Computed values

At the vdW-DF3-opt2 level, B4As3N [P-43m, #215] shows an energy of mixing ΔE_mix (reference states: BN and BAs, both in space group F-43m) of 449.3 meV/atom.